Calculated properties

Compound & Space group & Method & Remark & Bulk-to-shear modulus ratio & Longitudinal elastic wave velocity (v$_l$) [km/s] & Transverse acoustic velocity [km/s] & Debye-averaged speed of sound [km/s] & Debye temperature [K] & κ$_{ph}$,min [W/m-K] \\
\hline
Mg$_2$Zn & No. 189 & r²SCAN & metallic, and in good metals electrons carry most of the heat & 1.56 & 5.33 & 3.13 & 3.47 & 387 & 0.90 \\